Compound  Symmetry  System  Functional  Total magnetic moment per atom [Bohr magnetons per atom]
cubic ScZrFeCo  #216  -  r2SCAN  0.0
monoclinic Cs3NiBr5  #12  -  r²SCAN+U+rVV10  0.2
tetragonal FeRhAl2  #123  in the unit cell of FeCoAl2  WC  0.0
monoclinic Li2SrNpSe4  #10  -  r2SCAN  0.0
Fe3Ni  P4/mmm  -  PBEsol+SOC  2.1
CsCuO  Cmcm  -  r2SCAN  0.0
TlCu(SeO4)(OH)  P21/m  -  r2SCAN  0.0
orthorhombic NaBi(CO3)2  #26  -  rev-vdW-DF2  0.0